Computed values

Cr [Im-3m] by LAK -> orientation-averaged shear modulus G 139 GPa, E (polycrystalline average) 310 GPa, isotropic Poisson's ratio 0.116, C11 348 GPa, C12 28.2 GPa, C13 28.2 GPa; vs experimental value: shear modulus = 110 GPa (298 K), Young's modulus = 279 GPa (bcc), Poisson's ratio = 0.21 (293 K), C11 = 339.8 GPa (bcc, 298 K), C12 = 67.8 GPa (bcc, single crystal, 298 K, adiabatic)
NdB6 [Pm-3m] by optB86b-vdW -> orientation-averaged shear modulus G 108 GPa, E (polycrystalline average) 270 GPa, isotropic Poisson's ratio 0.246, C11 466 GPa, C12 32.3 GPa, C13 32.3 GPa; vs experimental value: C11 = 469 GPa (single crystal, 200 K, ultrasonic), C12 = 73 GPa (single crystal, 200 K, ultrasonic)
karrooite (Ti2MgO5) by revPBE+D3 -> orientation-averaged shear modulus G 71.1 GPa, E (polycrystalline average) 187 GPa, isotropic Poisson's ratio 0.312, C11 315 GPa, C12 154 GPa, C13 104 GPa; vs experimental value: Young's modulus = 250 GPa (298 K)
α-SnSe [Pnma] by PBE0 -> orientation-averaged shear modulus G 17.5 GPa, E (polycrystalline average) 42.2 GPa, isotropic Poisson's ratio 0.210, C11 41.4 GPa, C12 8.5 GPa, C13 10.1 GPa; vs experimental value: shear modulus = 16 GPa (α), Young's modulus = 26.4 GPa (ultrasonic pulse echo), Poisson's ratio = 0.22 (α)